Simulation summary

formula, symmetry, functional, result
SrS, Pm-3m, PBE0, unit-cell volume (2 atoms) 48.42 Å³; volume per atom 24.21 Å³
Cs2PuCl6, P-3m1, r²SCAN+rVV10, unit-cell volume (Z = 1) 282.8 Å³
LiAlW2O8, P-3m1, r²SCAN, unit-cell volume (Z = 1) 151.7 Å³
TiPt₂Se₆, C2/m, rev-vdW-DF2, unit-cell volume 387.0 Å³; number of formula units Z 2; volume per atom 21.50 Å³
CaCuS2, P4/mmm, WC, unit-cell volume 77.12 Å³; number of formula units Z 1
Mo₂Ru₃Al, P4/mmm, HSE, unit-cell volume (6 atoms) 83.57 Å³; volume per atom 13.93 Å³
Ta₇Pd₆, R-3m, GGA-PBEsol, "unit-cell volume (hexagonal axes, Z = 3) 631.5 Å³"
Cs₂Pt, P6₃/mmc, rSCAN, unit-cell volume 231.1 Å³; number of formula units Z 2
Y₃VPd₁₂, Im-3m, r²SCAN, unit-cell volume (Z = 2) 529.3 Å³; volume per atom 16.54 Å³
Sc₂InAlN₄, P3m1, SevenNet-l3i5 (machine-learned potential), unit-cell volume 111.2 Å³; number of formula units Z 1
K₂AlInO₄, P2/m, r²SCAN, unit-cell volume (8 atoms) 103.0 Å³
BaZnSi, C2/m, r²SCAN, unit-cell volume 292.3 Å³; number of formula units Z 4
dhcp Cu, -, GGA-PBEsol, unit-cell volume (4 atoms) 45.45 Å³; volume per atom 11.36 Å³
Sb₂S₃, Cm, HSE06+D3, unit-cell volume 254.7 Å³; number of formula units Z 2
pyrite-type ZnS₂, -, r²SCANh, unit-cell volume (Z = 4) 210.4 Å³
Ta₂NbMo₃, C2/m, PET-MAD-S 1.6 (machine-learned potential), unit-cell volume (12 atoms) 202.0 Å³
CaCAs2, R-3m, PET-MAD-S 1.6 (machine-learned potential), unit-cell volume (hexagonal axes) 351.7 Å³; number of formula units Z 3
A15 V₃Ge, -, "PBEsol, at 300 K with vibrations, on the crystal relaxed again in that", unit-cell volume (Z = 2) 105.0 Å³
MgV₂Ga₄, I4/mmm, AM05, unit-cell volume 212.5 Å³; number of atoms in the cell 14; volume per atom 15.18 Å³
O3-CoO₂, -, rVV10, "unit-cell volume (hexagonal axes, Z = 3) 90.77 Å³"
CaSn₃, Pm-3m, r²SCAN, unit-cell volume (4 atoms) 106.4 Å³
MgTa₄InC₂, P-6m2, GGA-PBEsol, unit-cell volume (8 atoms) 123.0 Å³; volume per atom 15.37 Å³
Cd₂SiS₄, I-42m, r²SCAN, unit-cell volume 346.8 Å³; number of formula units Z 2
KTlSnTe5, I4/mcm, r²SCAN+rVV10, unit-cell volume 1082 Å³; number of atoms in the cell 32